Computed values

DFT (r2SCAN) predicts that Cu2BeSiS4 (I-42m) has a CV,m at 50 K of 34.4 J/(mol K), a CV,m at 100 K of 80.0 J/(mol K), a CV,m at 200 K of 140.8 J/(mol K), a CV,m at 298 K of 167.2 J/(mol K), a CV,m at 600 K of 190.4 J/(mol K) and a CV,m at 1000 K of 196.0 J/(mol K).

PBEsol+DMFT predicts that Nb1 Ta1 Te2 Ti2 (P4mm, No. 99) has a γel of 12.336 mJ/(mol K²).

first-order quasi-harmonic phonons in HSE06 (with r2SCAN's k-mesh correction) gives Ca1 O4 Sc2 (Pnma, No. 62) a HSE06-calculated bulk modulus in the Reuss approximation at room temperature of 149.7 GPa, a mean αL (HSE06, 300–1000 K) of 11.75 ×10⁻⁶ K⁻¹, a HSE06 direction-averaged linear CTE at room temperature of 10.3 ×10⁻⁶ K⁻¹, an average Grüneisen parameter at room temperature (HSE06) of 1.70, a heat capacity at constant pressure at 300 K by HSE06 of 139.3 J/(mol K) and a HSE06 thermal pressure coefficient at room temperature of 4.69 MPa/K.

DFT (r2SCAN) predicts that Al1 Au6 Ti2 (P4_2/mnm, No. 136) has a ΔE_hull of 59 meV per atom, an energy of cohesion of 4.11 eV/atom, an electronic density of states at the Fermi level N(EF) of 0.52 per eV per atom, a bare Sommerfeld coefficient of 10.98 mJ/(mol K²), a D_calc of 14.37 g/cm^3 and a heat of formation with spin-orbit effects included of -0.416 eV/atom.

PBEsol+DMFT predicts that Al1 Pd1 Te4 (C2/m, No. 12) (-0.8% biaxial strain parallel to (001)) has a γel of 5.754 mJ/(mol K²).

DFT (r2SCAN) gives Fe1 La1 Ni2 (P6_3/mmc, No. 194) a ΔE_hull of 43 meV per atom, an energy of cohesion of 4.64 eV/atom, an electronic density of states at the Fermi level N(EF) of 0.73 per eV per atom, a bare Sommerfeld coefficient of 6.92 mJ/(mol K²) and a D_calc of 7.25 g/cm^3.

DFT (r2SCAN) predicts that Pt1 Sr2 Zn6 (P-3m1, No. 164) has a ΔE_hull of 80 meV per atom, an energy of cohesion of 2.36 eV/atom, an electronic density of states at the Fermi level N(EF) of 0.38 per eV per atom, a bare Sommerfeld coefficient of 8.10 mJ/(mol K²), a D_calc of 7.20 g/cm^3 and a heat of formation with spin-orbit effects included of -0.347 eV/atom.

PBEsol+DMFT predicts that Fe1 Ge2 Nb1 Sc1 (C2/m, No. 12) has a γel of 11.735 mJ/(mol K²).

DFT (r2SCAN) gives Sc1 Zr1 (Pnma, No. 62) a ΔE_hull of 16 meV per atom, an energy of cohesion of 4.85 eV/atom, an electronic density of states at the Fermi level N(EF) of 1.06 per eV per atom, a bare Sommerfeld coefficient of 5.02 mJ/(mol K²) and a D_calc of 4.74 g/cm^3.

r2SCAN, harmonic, at constant volume predicts that Hf3 O8 Sr2 (C2/m, No. 12) has a r²SCAN-calculated harmonic lattice heat capacity Cv at 298 K of 257 J/(mol K).

DFT (r2SCAN) predicts that Li1 Se2 Zr1 (P-3m1, No. 164) has a ΔE_hull of 15 meV per atom, an energy of cohesion of 4.63 eV/atom, an electronic density of states at the Fermi level N(EF) of 0.40 per eV per atom, a bare Sommerfeld coefficient of 3.76 mJ/(mol K²) and a D_calc of 5.26 g/cm^3.

DFT (r2SCAN) gives Al1 Cu6 Y12 (Im-3, No. 204) a ΔE_hull of 6 meV per atom, an energy of cohesion of 4.22 eV/atom, an electronic density of states at the Fermi level N(EF) of 0.49 per eV per atom, a bare Sommerfeld coefficient of 21.8 mJ/(mol K²) and a D_calc of 5.12 g/cm^3.

r2SCAN+rVV10 predicts that CaLa2Y3Te6 (C2/m) has a ΔE_hull of 17 meV per atom, an energy of cohesion of 4.93 eV/atom, an electronic density of states at the Fermi level N(EF) of 0.56 per eV per atom, a bare Sommerfeld coefficient of 16.0 mJ/(mol K²), a D_calc of 6.04 g/cm^3 and a heat of formation with spin-orbit effects included of -1.699 eV/atom.

PBEsol+DMFT gives Ni2 Sc7 Te2 (Imm2, No. 44) a γel of 25.74 mJ/(mol K²).

DFT (r2SCAN) gives Sr4In3Al (Pmm2) a ΔE_hull of 29 meV per atom, an energy of cohesion of 2.71 eV/atom, an electronic density of states at the Fermi level N(EF) of 0.52 per eV per atom, a bare Sommerfeld coefficient of 9.76 mJ/(mol K²) and a D_calc of 4.30 g/cm^3.

DFT (r2SCAN) gives Sc2HfNiIr2Al3 (Amm2) a ΔE_hull of 60 meV per atom, an energy of cohesion of 5.79 eV/atom, an electronic density of states at the Fermi level N(EF) of 0.60 per eV per atom, a bare Sommerfeld coefficient of 12.60 mJ/(mol K²), a D_calc of 8.86 g/cm^3 and a heat of formation with spin-orbit effects included of -0.883 eV/atom.

DFT (r2SCAN) gives Cu1 Pd1 Pt2 (R-3m, No. 166) a ΔE_hull of 9 meV per atom, an energy of cohesion of 4.95 eV/atom, an electronic density of states at the Fermi level N(EF) of 0.98 per eV per atom, a bare Sommerfeld coefficient of 9.20 mJ/(mol K²), a D_calc of 16.18 g/cm^3 and a heat of formation with spin-orbit effects included of -0.110 eV/atom.

DFT (r2SCAN) predicts that CaCm(PO4)2 (P-1, No. 2) has a ΔE_hull of 80 meV per atom, an energy of cohesion of 5.82 eV/atom, an electronic density of states at the Fermi level N(EF) of 0.41 per eV per atom, a bare Sommerfeld coefficient of 1.17 ×10⁻⁴ k_B/K per atom, a D_calc of 5.57 g/cm^3 and a net magnetic moment of 6 μB per formula unit.

r2SCAN+rVV10 gives amorphous Sb43Ge11Se25Te21 (remark: a learned potential made the glass) a vibrational entropy S_vib at room temperature of 5.58 k_B per atom and a zero-point energy of 20.4 meV per atom.

DFT (r2SCAN) gives CrRh4Zn3 (Pmmm) a ΔE_hull of 25 meV per atom, an energy of cohesion of 4.08 eV/atom, an electronic density of states at the Fermi level N(EF) of 0.56 per eV per atom, a bare Sommerfeld coefficient of 10.56 mJ/(mol K²) and a D_calc of 10.23 g/cm^3.

r2SCAN+rVV10 predicts that Ir1 Pd2 Te6 (P-31m, No. 162) has a ΔE_hull of 0.0 meV per atom, an energy of cohesion of 3.85 eV/atom, an electronic density of states at the Fermi level N(EF) of 0.31 per eV per atom, a bare Sommerfeld coefficient of 6.66 mJ/(mol K²), a D_calc of 8.83 g/cm^3 and a heat of formation with spin-orbit effects included of -0.343 eV/atom.

r2SCAN+U predicts that Li3 Ni1 O8 P2 (C2/m, No. 12) has a ΔE_hull of 75 meV per atom, an electronic density of states at the Fermi level N(EF) of 0.19 per eV per atom, a bare Sommerfeld coefficient of 6.3 mJ/(mol K²) and a D_calc of 3.37 g/cm^3.

DFT (r2SCAN) gives Ir1 La4 Sn8 (Pmm2, No. 25) a ΔE_hull of 43 meV per atom, an energy of cohesion of 4.48 eV/atom, an electronic density of states at the Fermi level N(EF) of 0.51 per eV per atom, a bare Sommerfeld coefficient of 15.6 mJ/(mol K²), a D_calc of 7.59 g/cm^3 and a heat of formation with spin-orbit effects included of -0.715 eV/atom.

PBEsol+DMFT gives Ag1 Al3 Ni1 Pt1 Zr3 (P-62m, No. 189) a γel of 7.326 mJ/(mol K²).

r2SCAN+rVV10 predicts that Ga2TeS2 (I41md) has a CV,m at 50 K of 37.5 J/(mol K), a CV,m at 100 K of 69.0 J/(mol K), a CV,m at 200 K of 102.0 J/(mol K), a CV,m at 298 K of 113.5 J/(mol K), a CV,m at 600 K of 121.5 J/(mol K) and a CV,m at 1000 K of 123.5 J/(mol K).

r2SCAN+U predicts that As2 Ni1 O6 (P-31m, No. 162) has a CV,m at 50 K of 11.7 J/(mol K), a CV,m at 100 K of 45.0 J/(mol K), a CV,m at 200 K of 108.9 J/(mol K), a CV,m at 298 K of 151.2 J/(mol K), a CV,m at 600 K of 200.7 J/(mol K) and a CV,m at 1000 K of 215.1 J/(mol K).

DFT (r2SCAN) gives B1 Ni1 Ta4 (P4/mcc, No. 124) a ΔE_hull of 31 meV per atom, an energy of cohesion of 7.52 eV/atom, an electronic density of states at the Fermi level N(EF) of 0.45 per eV per atom, a bare Sommerfeld coefficient of 6.30 mJ/(mol K²), a D_calc of 15.16 g/cm^3 and a heat of formation with spin-orbit effects included of -0.411 eV/atom.

PET-MAD, harmonic, at constant volume, on a structure that the potential relaxed and DFT didn't predicts that RhZrTe4 (Pmn21) has a harmonic phonon heat capacity at 298 K calculated with a machine-learned potential of 144.6 J/(mol K).

PBEsol+DMFT gives PtPd6Ag2 (C2/m) a γel of 24.651 mJ/(mol K²).

DFT (r2SCAN) predicts that La4 Pt1 Sn3 (Pmm2, No. 25) has a ΔE_hull of 67 meV per atom, an energy of cohesion of 4.85 eV/atom, an electronic density of states at the Fermi level N(EF) of 0.64 per eV per atom, a bare Sommerfeld coefficient of 12.08 mJ/(mol K²), a D_calc of 7.49 g/cm^3 and a heat of formation with spin-orbit effects included of -0.944 eV/atom.

DFT (r2SCAN) predicts that CuSn with 2/10 substitution of Cu atoms by Pd and 2/10 substitution of Sn atoms by Ga has a volume change on formation from the elements of -4.00 %, a heat of formation of -0.140 eV/atom and an E(compound) − E(competing phases) of 0.042 eV/atom.

DFT (r2SCAN) gives VRuRhGe (I-4m2) a ΔE_hull of 51 meV per atom, an energy of cohesion of 5.50 eV/atom, an electronic density of states at the Fermi level N(EF) of 0.56 per eV per atom, a bare Sommerfeld coefficient of 5.28 mJ/(mol K²) and a D_calc of 10.02 g/cm^3.